At the DFT (r2SCAN) level, a neutral Ag vacancy defect (VAg) in Ag2Ti4O9 (C2/m, no. 12) (4i site at (0.02, 0, 0.38), Ag-rich conditions) shows an energy of formation with atoms fixed at their unrelaxed positions of 0.90 eV and a change in total magnetic moment of 1 μB. According to hybrid DFT (HSE06), C6H5BrN2O2 (Pna21, no. 33) has a computed minimum direct energy gap of 2.84 eV and a computed electronic band gap Eg with SOC included of 2.83 eV.